| compound | space group | functional | avg. Bader charge (Sc) [e] | avg. Bader charge (Zr) [e] | avg. Bader charge (C) [e] |
|---|---|---|---|---|---|
| Sc5ZrC4 | C2/m | r²SCAN | 1.38 | 1.99 | -2.22 |